According to r2SCAN, Y9In3N2 (P-3m1) has an orientation-averaged linear CTE (100 K) of 8.2 ppm/°C, an orientation-averaged linear CTE (200 K) of 10.8 ppm/°C, an orientation-averaged linear CTE (300 K) of 11.6 ppm/°C, an orientation-averaged linear CTE (400 K) of 11.9 ppm/°C, an orientation-averaged linear CTE (500 K) of 12.1 ppm/°C and an orientation-averaged linear CTE (700 K) of 12.3 ppm/°C. At the r²SCAN+rVV10 level, yttrium monocarbide (YC) (C2/m) (remark: metallic, and in good metals electrons carry most of the heat) shows a bulk/shear modulus ratio of 1.64, a longitudinal sound velocity of 5.14 km/s, a shear sound velocity of 2.98 km/s, an average elastic wave velocity vm of 3.31 km/s, a θD of 376 K and a minimum lattice contribution to the thermal conductivity of 0.90 W/mK.